First-principles data

With PBE, we obtain for HfN/HfO₂/SiO₂ (t_HfO₂ = 2.2 nm, t_SiO₂ = 0.7 nm, 2 C + 1 N in the O plane) a transistor threshold voltage V_TH of 0.128 V, a base-10 logarithm of the gate leakage current density of -4.89 A/cm², an effective work function of 4.34 eV and a work of separation (WoS) of 8.34 J m-2.
Calculations on ZrN on 1.8 nm HfO2 and 0.7 nm SiO2, cap plane with 1 Zr, oxygen plane with 3 vacant, contact plane with 4 vacant, second plane with 1 C with drift-diffusion with the PBEsol/HSE06 barrier yield a transistor threshold voltage V_TH of 0.110 V.